## La4P3Se (Pm-3m)
phonons alone in r2SCAN, at 300 K results
r2SCAN electron mean free path at room temperature: 12.5 nm

## Au3Cd (P63/mmc)
phonons alone in r2SCAN, at 300 K results
r2SCAN electron mean free path at room temperature: 16.3 nm

## NaSn5 (P-421m)
phonons alone in r2SCAN, at 300 K results
r2SCAN electron mean free path at room temperature: 11.9 nm

## Nb3Te (Pm-3n)
phonons alone in r2SCAN, at 300 K results
r2SCAN electron mean free path at room temperature: 4.0 nm